Computed values

compound & space group & case & theory & remark & result \\
\hline
potassium orthostannate & P$\bar{1}$ & erbium substitutional on potassium, atomic position 2i: 0.27, 0.01, 0.94 & r²SCAN with HSE06 band edges & further charges may be stable & non-4f unpaired-electron count for net charge +2 0.00; non-4f unpaired-electron count for net charge +1 1 \\
ordered Ga$_{0.25}$Al$_{0.75}$N & Pmn2$_{1}$ & holmium substitutional on gallium & r²SCAN with HSE06 band edges & - & non-4f unpaired-electron count for net charge +1 1; non-4f unpaired-electron count for net charge 0 0.00 \\
Li$_{5}$ReO$_{6}$ & C2/m & terbium substitutional on lithium, Wyckoff position 4g (0, 0.32, 0) & r²SCAN with HSE06 band edges & further charges may be stable & non-4f unpaired-electron count for net charge +2 0.00; non-4f unpaired-electron count for net charge +1 1 \\
praseodymium borate & Pnma & praseodymium self-interstitial & r²SCAN with HSE06 band edges & - & non-4f unpaired-electron count for net charge -3 0.00 \\